{"formula": "Bi(SeO3)Cl", "sg": "Pnma", "xc": "r²SCAN", "constant-volume heat capacity at 50 K [J/(mol K)]": 40.8, "constant-volume heat capacity at 100 K [J/(mol K)]": 73.8, "constant-volume heat capacity at 200 K [J/(mol K)]": 106.2, "constant-volume heat capacity at 298 K [J/(mol K)]": 123.0, "constant-volume heat capacity at 600 K [J/(mol K)]": 141.0, "constant-volume heat capacity at 1000 K [J/(mol K)]": 146.4}
{"formula": "PbFCl-type NdOCl", "xc": "r²SCAN", "constant-volume heat capacity at 50 K [J/(mol K)]": 16.5, "constant-volume heat capacity at 100 K [J/(mol K)]": 37.5, "constant-volume heat capacity at 200 K [J/(mol K)]": 57.3, "constant-volume heat capacity at 298 K [J/(mol K)]": 65.4, "constant-volume heat capacity at 600 K [J/(mol K)]": 72.0, "constant-volume heat capacity at 1000 K [J/(mol K)]": 73.8}
{"formula": "Nb6AlTe", "sg": "Pm-3", "xc": "r²SCAN", "constant-volume heat capacity at 50 K [J/(mol K)]": 48.8, "constant-volume heat capacity at 100 K [J/(mol K)]": 124.8, "constant-volume heat capacity at 200 K [J/(mol K)]": 175.2, "constant-volume heat capacity at 298 K [J/(mol K)]": 188.0, "constant-volume heat capacity at 600 K [J/(mol K)]": 196.8, "constant-volume heat capacity at 1000 K [J/(mol K)]": 198.4}
{"formula": "BiMnSbO6", "sg": "P-31c", "xc": "r2SCAN+U", "constant-volume heat capacity at 50 K [J/(mol K)]": 28.8, "constant-volume heat capacity at 100 K [J/(mol K)]": 66.6, "constant-volume heat capacity at 200 K [J/(mol K)]": 130.5, "constant-volume heat capacity at 298 K [J/(mol K)]": 167.4, "constant-volume heat capacity at 600 K [J/(mol K)]": 207.0, "constant-volume heat capacity at 1000 K [J/(mol K)]": 217.8}
{"formula": "Na5Tm4Si4O16F", "sg": "I-4", "xc": "r²SCAN", "constant-volume heat capacity at 50 K [J/(mol K)]": 90, "constant-volume heat capacity at 100 K [J/(mol K)]": 252, "constant-volume heat capacity at 200 K [J/(mol K)]": 447, "constant-volume heat capacity at 298 K [J/(mol K)]": 549, "constant-volume heat capacity at 600 K [J/(mol K)]": 678, "constant-volume heat capacity at 1000 K [J/(mol K)]": 720}
{"formula": "KNaSmNbO5", "sg": "P4/nmm", "xc": "r²SCAN", "constant-volume heat capacity at 50 K [J/(mol K)]": 37.8, "constant-volume heat capacity at 100 K [J/(mol K)]": 90.0, "constant-volume heat capacity at 200 K [J/(mol K)]": 151.2, "constant-volume heat capacity at 298 K [J/(mol K)]": 180.9, "constant-volume heat capacity at 600 K [J/(mol K)]": 210.6, "constant-volume heat capacity at 1000 K [J/(mol K)]": 219.6}
{"formula": "BaGe6N8", "sg": "Imm2", "xc": "r²SCAN", "constant-volume heat capacity at 50 K [J/(mol K)]": 44, "constant-volume heat capacity at 100 K [J/(mol K)]": 112, "constant-volume heat capacity at 200 K [J/(mol K)]": 206, "constant-volume heat capacity at 298 K [J/(mol K)]": 262, "constant-volume heat capacity at 600 K [J/(mol K)]": 334, "constant-volume heat capacity at 1000 K [J/(mol K)]": 358}
{"formula": "ZnNiFeF6", "sg": "P4_2nm", "xc": "r2SCAN+U", "constant-volume heat capacity at 50 K [J/(mol K)]": 30.6, "constant-volume heat capacity at 100 K [J/(mol K)]": 90.9, "constant-volume heat capacity at 200 K [J/(mol K)]": 162.9, "constant-volume heat capacity at 298 K [J/(mol K)]": 191.7, "constant-volume heat capacity at 600 K [J/(mol K)]": 215.1, "constant-volume heat capacity at 1000 K [J/(mol K)]": 221.4}